C₉H₂₀Br₄ClN [I-4, tetragonal] by r²SCAN+rVV10 shifted to the HSE06 gap => static index of refraction (electronic only) 1.76, electronic dielectric constant 3.10, index of refraction at 589 nm 1.80, optical birefringence (λ → ∞) 0.022, Δn(589 nm) 0.027, reciprocal dispersive power 24
ScFeBa₂AsO₃ [P4/nmm, tetragonal] by r²SCAN shifted to the HSE06 gap => static index of refraction (electronic only) 2.61, electronic dielectric constant 6.81, index of refraction at 589 nm 3.16, optical birefringence (λ → ∞) 0.367, Δn(589 nm) 1.301, energy at which direct absorption first reaches 1 per micrometre 1.44 eV
SrPd3O4 [Pm-3n] by DFT-r2SCAN => elastic stiffness constant C11 274 GPa, elastic stiffness constant C12 123 GPa, elastic stiffness constant C44 68.2 GPa
Ga₂Pd₅Zr [I4/mmm, tetragonal] by DFT-r2SCAN => enthalpy of formation -0.7 eV per atom
TaMnO₄ [I4₁md, tetragonal] by r²SCAN+U => modulus of rigidity (G) 88 GPa, Young's modulus of elasticity 229 GPa
Ag2CdSiSe2S2 [C2] by vdW-DF-cx => enthalpy of formation -0.4 eV per atom
Ba2SrBi2 [Cmc21] by r²SCAN+rVV10 => rms displacement of Bi along the a axis at 298 K 0.120 Å, root mean square displacement (RMSD) of Bi along the crystallographic b axis at 298 K 0.137 Å, Bi c-axis RMS displacement at 298 K 0.180 Å
InNa₂F₅ [Cmcm, orthorhombic] by DFT-r2SCAN => n-type DOS effective mass 0.66 m_0, conduction-band effective DOS at 300 K 1.3e+19 cm⁻³, E_CB2 − E_CB1 0.84 eV, effective hole mass 3.9 m_0, m_dh* 17 m_0, N_v at 300 K 1.7e+21 cm⁻³
Ga₂PdBr₈ [C2/m, monoclinic] by r²SCAN+rVV10 => pressure coefficient of the band gap dE_g/dP -146 meV/GPa, calculated derivative of the band gap with respect to ln V 1.45 eV, calculated logarithmic volume derivative of the minimum direct bandgap 1.21 eV, bulk modulus 9.9 GPa
Pd₈Mg₂Sb [Immm, orthorhombic] by DFT-r2SCAN => volume 16 Å3/atom
InSrF₅ [C2/c, monoclinic] by DFT-r2SCAN => average QTAIM atomic volume of Sr 15.8 Å3, average QTAIM atomic volume of In 10.4 Å3, average QTAIM atomic volume of F 12.6 Å3
Sr3ScP3 [P21/c], Zr on Sc's site by r²SCAN+rVV10 with HSE06 band edges => free-to-bound emission linewidth at 300 K (hole capture in charge state 0) 0.28 eV
Pd₇Se₄ [P2₁2₁2, orthorhombic] by DFT-r2SCAN => DOS(E_F) 0.44 per eV per atom
Al₂Pt₃Ca [P6/mmm, hexagonal] by DFT-r2SCAN => modulus of rigidity (G) 81.2 GPa, Young's modulus of elasticity 206 GPa, Poisson's ratio 0.27, theoretical density 10.7 g/cm³, bulk modulus 146 GPa, universal elastic anisotropy (A_U) 0.10
AlMnFe₂ [I4mm, tetragonal], neutral Fe-site vacancy, μ_Fe at the Fe-rich limit by DFT-r2SCAN => formation energy before geometry optimization 1.64 eV
M-fergusonite dysprosium tantalate by DFT-r2SCAN => enthalpy of formation -3.6 eV per atom